Bi31TcAs16S31Cl (Pm) was studied in r²SCAN+rVV10, where its magnetic moment per formula unit equals 0.00 μB.

rhombohedral Ag6ZrF12 (silver zirconium fluoride) (R-3) was studied in r²SCAN, where its total magnetic moment per formula unit equals 2.00 μB.

LiTlMoF6 (P312) was studied in LDA (remark: another spin order may be lower), where its magnetic moment equals 2.00 μB/formula unit.

Within r²SCAN, tetragonal Fe2Sr2OS2F2 (I4/mmm) (remark: other calculations of this phase find no net moment) is found to have a magnetic moment per formula unit of 8.00 μB.

Fe2MoNi2 (C2/m) was studied in LDA (remark: another spin order may be lower), where its net magnetic moment equals 5.10 μB/formula unit.

Within rVV10, rhombohedral Na2UI6 (sodium uranium iodide) (R-3) (remark: other calculations of this phase find no net moment) is found to have a total magnetic moment of 2.00 μB per formula unit.

orthorhombic MnNbF8 (manganese niobium fluoride) (Cmmm) was studied in r²SCAN+U+rVV10, where its magnetic moment equals 0.00 μB per formula unit.

orthorhombic Co2FeSiGe (Pmma) was studied in OFR2 (remark: another spin order may be lower), where its total magnetic moment equals 2.55 μB per formula unit.

orthorhombic Ba2MoN2 (barium molybdenum nitride) (Cmcm) was studied in r²SCAN (remark: the magnetic order is undecided), where its net moment equals 0.00 μB per formula unit.

rhombohedral Mn2PBr (R3m) was studied in LDA (remark: another spin order may be lower), where its magnetic moment per formula unit equals 1.95 μB.

Within r²SCAN+U, rhombohedral La2ZnMnO6 (lanthanum zinc manganese oxide) (R-3) is found to have a magnetic moment per formula unit of 0.00 μB.

ScAlO3 (P63cm) was studied in HSE06, where its net moment equals 0.00 μB per formula unit.

Fe2Al3 (P-3m1) was studied in optB88-vdW (remark: not the ground state), where its total magnetic moment equals 3.44 μB/formula unit.

Within r²SCAN, orthorhombic CaFe5P3 (calcium iron phosphide) (Cmcm) is found to have a magnetic moment per formula unit of 0.00 μB.

Within r²SCAN+rVV10, tetragonal K2PbHgTe4 (potassium lead mercury telluride) (I-42m) is found to have a total magnetic moment of 0.00 μB per formula unit.

NH4InSeS (P212121) was studied in r²SCAN+rVV10, where its total spin moment per formula unit equals 0.00 μB.

orthorhombic Mn2Pd8Ga intermetallic (Immm) was studied in r²SCAN, where its total magnetic moment equals 0.00 μB per formula unit.

Within HSE06, monoclinic NiAu2F8 (nickel gold fluoride) (C2/m) (remark: another spin order may be lower) is found to have a net moment of 2.00 μB/formula unit.

FePd2Pt (P4/mmm) was studied in r²SCAN, where its magnetic moment equals 4.59 μB per formula unit.

Within revPBE, IrRhCo2 (P3m1) (remark: another spin order may be lower) is found to have a net magnetic moment of 3.45 μB/formula unit.

Within r²SCAN, tetragonal ThZr4 intermetallic (I4/m) is found to have a magnetic moment of 0.00 μB per formula unit.

Within r²SCAN+rVV10, rhombohedral MgSb2I2 (R-3m) is found to have a total magnetic moment of 0.00 μB/formula unit.

Within r²SCAN, orthorhombic Al2CuSi2O7F2 (Pnma) is found to have a magnetic moment per formula unit of 0.00 μB.

CuAlF6 (R-3) was studied in WC, where its total magnetic moment equals 2.0 μB per formula unit.

monoclinic U4Pd11Ga20 intermetallic (C2/m) was studied in r²SCAN, where its total magnetic moment per formula unit equals 0.00 μB.

MgHf2Ti2 (Cmmm) was studied in r²SCAN, where its net magnetic moment equals 0.00 μB/formula unit.

Within r²SCAN, orthorhombic Mn6CoRu intermetallic (Cmmm) is found to have a total spin moment per formula unit of 8.92 μB.

Heusler Ru2MnSb was studied in HSE06 (remark: other calculations of this phase find no net moment), where its magnetic moment per formula unit equals 4.21 μB.

Within r²SCAN+U+rVV10, triclinic Ni(NO3)2·4H2O (P-1) is found to have a magnetic moment of 2.00 μB per formula unit.

Within r²SCAN, tetragonal BaSc4Au3Ge (barium scandium gold germanide) (P4/nmm) is found to have a total magnetic moment of 0.00 μB/formula unit.

Within HSE12s, tetragonal Ni2Pt4RuMnFe4 (P4mm) (remark: another spin order may be lower) is found to have a magnetic moment of 22.73 μB per formula unit.

Within HSE06, rhombohedral BeGa2O4 (beryllium gallium oxide) (R-3) is found to have a magnetic moment of 0.00 μB/formula unit.